Computed values

Q: What does vdW-DF-cx give for ScInTe3 (space group Cmc2_1)?
A: The exfoliation energy normalised by in-plane area is 19.5 meV/Å².

Task: estimate the r²SCAN+rVV10 result for InGa2Te3 (space group C2/m).
Answer: exfoliation energy normalised by in-plane area 14.0 meV/Å²

Q: What does r²SCAN+rVV10 give for ZrTeS (space group P21/m) (orbitals: S Te Zr)?
A: The exfoliation energy normalised by in-plane area is 18.3 meV/Å², the S s contribution to the monolayer valence band maximum is 0.00 %, the proportion of sulfur p states at the top of the valence band of a free-standing single layer is 21 %, the Te s contribution to the monolayer valence band maximum is 0.00 %, the proportion of tellurium p states at the top of the valence band of a free-standing single layer is 70 % and the Zr s contribution to the monolayer valence band maximum is 0.00 %.

Q: What does r²SCAN+D4 give for RhI3 (space group C2/m)?
A: The exfoliation energy normalised by in-plane area is 12.8 meV/Å² and the non-dispersion part of the exfoliation energy is 3.21 meV/Å².

Task: estimate the r²SCAN+rVV10 result for Sr6AgN (space group C2/m).
Answer: exfoliation energy normalised by in-plane area 51.5 meV/Å², exfoliation energy per atom 330 meV per atom, monolayer density of states at the Fermi level 0.41 per eV per atom, monolayer WF 2.79 eV and net magnetic moment of the monolayer 1.24 μB per formula unit